DFT-r2SCAN predicts that Mn$_3$GeC in I4/mcm, No. 140 has a net moment per formula unit of 1.06 μB. r2SCAN+rVV10 predicts that Ba4P2S in Cc has a net moment per formula unit of 0.00 μB. r2SCAN+U predicts that the zinc aluminum chromium oxide ZnAlCrO$_4$ in P4$_1$22, No. 91 has a net moment per formula unit of 0.00 μB. DFT-r2SCAN predicts that intermetallic AcCd$_2$Ga$_2$ in I4/mmm, No. 139 has a net moment per formula unit of 0.00 μB.